| Crystal | Space group | Case | Method | Remark | Result | observed |
|---|---|---|---|---|---|---|
| wurtzite GaN | - | pair made of the Ga self-interstitial and a C substitutional on N | HSE | - | transition level above valence band (+2/0) 2.46 eV; transition level below conduction band (+2/0) 0.74 eV | - |
| Ga2MgLa3 | P-3m1 | - | r²SCAN | - | states at the Fermi level 0.65 per eV per atom | - |
| MnS | Amm2 | - | r²SCAN | - | Curie Weiss temperature -1580 K | MnS (Fm-3m): Curie-Weiss temperature = -528 K (fcc lattice of Mn ions) |
| TlSbF4 | P2_1/c | - | r²SCAN | - | highest polar longitudinal frequency 556 cm-1 | - |
| Eu2Ca2As2O | Cmm2 | 2 + 2 superlattice | GGA-PBEsol | - | magnetic moment 2.00 μB per atom | - |
| Bi2Ir | C2/m | - | r²SCAN+rVV10 | - | elastic constant (C46) -15.1 GPa | - |
| SnFeAg2Se4 | Pmn2_1 | (110) face, FeSe termination above Se | r²SCAN+rVV10 | - | moment within spheres of topmost atoms (Fe) 3.33 μB | - |
| ThGa2 | P6/mmm | - | r²SCAN+SOC | The undoped crystal's own electrons and holes change the coefficient by 10 μV/K or more up to 10²¹ per cm³ at 300 K, up to 10²¹ at 600 K and up to 10²¹ at 900 K, and the second set's often at heavier doping and lower temperature too. Those values, of which some even have their sign reversed, hang on the overlap, and on giving electrons and holes the same relaxation time. r2SCAN can close a real gap | undoped Seebeck coefficient (a, 300 K) -32 μV/K; undoped Seebeck coefficient (a, 600 K) -47 μV/K; undoped Seebeck coefficient (a, 900 K) -48 μV/K; undoped Seebeck coefficient (c, 300 K) -51 μV/K; undoped Seebeck coefficient (c, 600 K) -78 μV/K; undoped Seebeck coefficient (c, 900 K) -80 μV/K | - |
| Fe4Ir | R-3m | - | r²SCAN+rVV10 | - | largest atomic moment 2.95 μB; magnetisation 2.28 T; size of the spin polarisation at Fermi level 19 %; lead of parallel spins over the best other order 119 meV per magnetic atom | - |
| ZnScSb2 | Cm | - | r²SCAN | metallic, and in good metals electrons carry most of the heat | bulk over shear modulus 2.71; longitudinal sound speed 3.90 km/s; transverse sound speed 1.94 km/s; mean sound speed 2.17 km/s; Debye temperature 229 K; minimum lattice thermal conductivity 0.54 W/(m K) | - |
| CuCo2Hf3 | Cmmm | - | r²SCAN | - | unscreened plasma energy of free electrons 4.20 eV; least unscreened plasma energy over polarisations 3.96 eV; lowest plasmon 15.67 eV; sunlight absorbed by an opaque piece 48 %; daylight through a 10 nm film 30 %; width of hyperbolic range 0.00 eV | - |
| LaVP2O8 | C2 | - | r²SCAN+U | - | energy above hull 22 meV/atom; density 4.18 g/cm³ | - |
| VZrO4 | P2/c | neutral O vacancy defect (3-fold site), 24-atom cell | GGA-PBEsol | - | density of states within about 0.4 eV of the Fermi level 0.380 states/eV per atom; spin polarisation near the Fermi level 96.03 %; net spin moment of the cell 6 μB; largest spin moment on one atom 1.326 μB | - |
| Cu15InAl4 | P4/mmm | - | r²SCAN | - | plasma frequency 7.87 eV; rms Fermi velocity 10.3 ×10⁵ m/s; resistivity times mean free path 8.52 ×10⁻¹⁶ Ω m²; lowest plasma frequency 7.16 eV; highest plasma frequency 8.20 eV; resistivity times mean free path along best axis 7.96 ×10⁻¹⁶ Ω m² | - |
| Co2WSi3 | P-4m2 | - | SOGGA | - | elastic constant C44 100.9 GPa; Poisson's ratio (Hill average) 0.285; longitudinal speed of sound in a polycrystal 6.780 km/s; transverse speed of sound in a polycrystal 3.715 km/s; elastic Debye temperature 521.5 K | - |
| ReNbO6 | P-1 | - | HSE06, on r²SCAN+rVV10's cells | - | HSE06 gap's slope with the logarithm of the volume 0.94 eV; HSE06 gap's slope with pressure -20.5 meV per GPa | - |